crystal & space group & method & longest center-to-vertex distance in the Ru coordination polyhedron [Å] \\
\hline
orthorhombic RuAsP & Pmn2$_1$, orthorhombic & DFT-r2SCAN & 2.499 \\